First-principles data

According to r2SCAN+rVV10, Si4BiAs5 in Cm has a unit cell volume of 483.0 Å³ and a number of formula units Z of 2.

According to MACE-MPA-0+D3(BJ) (machine-learned potential), Sn3SiSe8 in P-3m1 has a unit cell volume of 294.7 Å³ and a number of formula units Z of 1.

According to HSE06, HgMg5Se4Te2 in P3m1 has a unit cell volume (12 atoms) of 349.1 Å³.

According to r2SCAN, MgZr in P4/mmm has a unit cell volume of 44.90 Å³, a number of atoms in the cell of 2 and a volume per atom of 22.45 Å³.